First-principles data

Q: What does PBE give for CsRb3F2Br2 in I4/mmm?
A: The cell volume is 589.5 Å³, the number of atoms in the cell is 16 and the volume per atom is 36.84 Å³.